{"compound": "Sr₂AgAuP₂", "space_group": "#51", "method": "r2SCAN+rVV10", "unit cell volume (12 atoms) [Å³]": 274.1}
{"compound": "Sr₂CaMg₆Sb₆", "space_group": "#162", "method": "r²SCAN", "unit cell volume (Z = 1) [Å³]": 447.2, "volume per atom [Å³]": 29.81}
{"compound": "WMo", "space_group": "#40", "method": "SevenNet-l3i5 (machine-learned potential)", "unit cell volume [Å³]": 258.0, "number of formula units Z": 8}
{"compound": "Ca₃Al₃N₅", "space_group": "#2", "method": "r2SCAN+rVV10", "unit cell volume (Z = 2) [Å³]": 288.2}
{"compound": "NiAs-type AlAs", "space_group": "P63/mmc", "method": "r²SCAN", "unit cell volume (4 atoms) [Å³]": 72.29}
{"compound": "Mn₃GaN", "space_group": "#221", "method": "SevenNet-0 (machine-learned potential)", "unit cell volume [Å³]": 53.98, "number of formula units Z": 1}
{"compound": "GeSi₅N₈", "space_group": "#82", "method": "PET-OMat-S+D3(BJ) (machine-learned potential)", "unit cell volume [Å³]": 276.5, "number of atoms in the cell": 28}
{"compound": "RbCd₂BO₃Cl₂", "space_group": "#155", "method": "HSE", "unit cell volume (hexagonal axes) [Å³]": 698.2, "number of formula units Z": 3, "volume per atom [Å³]": 25.86}
{"compound": "Ac₅Si₃", "space_group": "#193", "method": "r²SCAN", "unit cell volume [Å³]": 548.5, "number of atoms in the cell": 16}
{"compound": "Sc3TaO", "space_group": "Pm-3m", "method": "SevenNet-0 (machine-learned potential)", "unit cell volume [Å³]": 89.60, "number of formula units Z": 1}
{"compound": "MoW₂O₉", "space_group": "#65", "method": "GGA-PBEsol", "unit cell volume (24 atoms) [Å³]": 358.5, "volume per atom [Å³]": 14.94}
{"compound": "Zn₃S₂Te", "space_group": "#160", "method": "r²SCAN", "unit cell volume (hexagonal axes) [Å³]": 404.2, "number of formula units Z": 3}